First-principles data

* GdIBr2 [C2/m]: r²SCAN+rVV10 cell volume V (Z = 4) 612.3 Å³
* ScTiN2 [I41/amd]: r2SCAN cell volume V 165.1 Å³, number of atoms in the cell 16, volume per atom 10.32 Å³
* spinel Zn$_2$SnO$_4$ [No. 227]: MACE-MPA-0 (machine-learned potential) cell volume V 670.1 Å³, number of formula units Z 8
* Ni [I4/mmm]: r2SCAN cell volume V (2 atoms) 21.24 Å³
* CaC2 [P42/mnm]: LDA cell volume V (Z = 2) 97.27 Å³
* InGa$_3$N$_3$As [No. 8]: PBEsol cell volume V 238.6 Å³, number of atoms in the cell 16, volume per atom 14.91 Å³
* Bi2SOTe [I-4m2]: r2SCAN cell volume V 241.1 Å³, number of atoms in the cell 10, volume per atom 24.11 Å³
* Y$_2$O$_3$ [No. 167]: LDA cell volume V (hexagonal axes) 414.7 Å³, number of formula units Z 6
* La$_2$AlPb [No. 38]: PBEsol cell volume V 243.6 Å³, number of formula units Z 2
* YbMg2Bi2 [P-3m1]: PBE cell volume V 150.7 Å³, number of atoms in the cell 5
* Mg$_3$Rh [No. 194]: r2SCAN cell volume V 139.5 Å³, number of formula units Z 2, volume per atom 17.44 Å³
* PtNi$_3$Cu$_3$Al [No. 160]: EAM (force field) cell volume V (hexagonal axes) 292.4 Å³, number of formula units Z 3